Computed values

We ran r2SCAN with HSE06 band edges on the point defect Baᵢ in LiBa₂ReN₄ [P2₁/m] (remark: further charges may be stable) and found that its Ec − ε(1+/0) is 0.05 eV.